Simulation summary

| Formula | Symmetry | Case | Functional | Remark | Result |
|---|---|---|---|---|---|
| In$_2$Ga$_2$NAs$_3$ | Pmm2 | - | hybrid DFT (HSE06) | - | calculated energy band gap 0.00 eV |
| Sc$_3$GaN$_4$ | Cmmm | - | DFT (r2SCAN) | - | average volume per atom 10.9 A^3/atom |
| Cs2SrZn2Se4 | C2/m | (010) surface, 6.3 Å film | hybrid DFT (HSE06) | - | E$_{surf}$ 0.46 J/m² |
| amorphous Zn70Sn30 oxide | - | - | r2SCAN+rVV10 | a learned potential made the glass | electronic dielectric constant 4.31; static relative permittivity 14.8 |
| Ba$_2$HfZrO$_6$ | Fm-3m | - | DFT (r2SCAN) | - | highest nuclear quadrupole resonance frequency of oxygen 0.118 MHz |
| SnGeSi | C2/m | - | PET-OMAD-S (machine-learned potential) | - | lowest ω$_{opt}$(Γ) (< 0 if imaginary) 51.94 cm⁻¹ |
| Y6ZnSi2S14 | P3 | - | DFT (r2SCAN) | - | elastic stiffness constant C$_{15}$ -1.5 GPa |
| Hf$_3$TiZn$_4$ | P4/mmm | - | DFT (r2SCAN) | - | bandgap calculated with spin–orbit coupling (SOC) 0.00 eV |
| potassium electro-sodalite (K$_4$Al$_3$Si$_3$O$_{12}$) | - | - | DFT (r2SCAN) | - | shear elastic modulus 35.0 GPa; Young modulus 86.5 GPa; Poisson coefficient 0.24; ρ$_{calc}$ 2.14 g cm⁻³; incompressibility K 54.5 GPa; A^U 0.16 |
| Ti$_3$AuC | Cmcm | - | DFT (r2SCAN) | - | incompressibility 169 GPa |
| MnAl3Si2As3Se | R3m | - | hybrid DFT (HSE06) | - | calculated energy band gap 1.56 eV |
| MnNi$_4$Ga$_3$ | R-3m | - | DFT (r2SCAN) | - | absorptive part of the interband relative permittivity at 0.5 eV 80; absorptive part of the interband relative permittivity at 0.75 eV 26; absorptive part of the interband relative permittivity at 1 eV 16; absorptive part of the interband relative permittivity at 1.25 eV 11; absorptive part of the interband relative permittivity at 1.5 eV 12; absorptive part of the interband relative permittivity at 2 eV 11 |